Simulation summary

compound; symmetry; method; remark; conventional cell volume [Å³]; number of atoms in the cell; volume per atom [Å³]
In3Cu5O4; No. 6; SevenNet-l3i5 (machine-learned potential); doubtful: it relaxed to a cell whose proportions differ from the given one's by over 8%; 195.5; 12; 16.29